Computed values

Within r²SCAN, tetragonal Mg-Rh-Bi compound Mg5Rh4Bi (P4/mmm) is found to have a Rh 4d orbital occupancy per atom of 8.9, an occupied Rh 4d band center relative to the Fermi level of -1.82 eV, a Bi 6s orbital occupancy per atom of 1.9, an occupied Bi 6s band center relative to the Fermi level of -11.08 eV, a Bi 6p orbital occupancy per atom of 3.7 and an occupied Bi 6p band center relative to the Fermi level of -3.32 eV.